First-principles data

[GGA-PBEsol] Ir3LaGe2 [P6/mmm, no. 191]: E_f = -0.7 eV atom⁻¹